DFT results

Sc₂O₃ glass, interstitial Cl, mean across sites by hybrid DFT (HSE06) (remark: this method missed its lab check; a learned potential made the glass) -> vertical level above valence band (charge 0 to -1) 2.97 eV, vertical level below conduction band (charge 0 to -1) 2.55 eV
orthorhombic La₂Cu₂Au₃ (No. 63) by DFT (r2SCAN) -> states at the Fermi level per eV per atom of its element (La 5d) 1.05, states at the Fermi level per eV per atom of its element (La 4f) 0.13, states at the Fermi level per eV per atom of its element (Cu 3d) 0.077, states at the Fermi level per eV per atom of its element (Au 5d) 0.064
rhombohedral Mg₄NiCu₂ (No. 166) by DFT (PBEsol) -> density of states within about 0.2 eV of the Fermi level 0.415 states/eV per atom, shear modulus (Hill average) 27.32 GPa, Young's modulus (Hill average) 72.03 GPa, elastic constant C11 106.1 GPa, elastic constant C12 59.37 GPa, elastic constant C13 41.90 GPa
tetragonal Ac₂HgO₂ (No. 139) by r²SCAN, with independent particles -> film's extinction coefficient k at 365 nm 0.28, film's refractive index n at 365 nm 1.93